Calculated properties

With r2SCAN, we obtain for Y5W2C7 [Cmmm] a mean atoms-in-molecules (AIM) charge on Y of 1.72 e, a mean atoms-in-molecules (AIM) charge on W of 0.88 e and a mean atoms-in-molecules (AIM) charge on C of -1.48 e.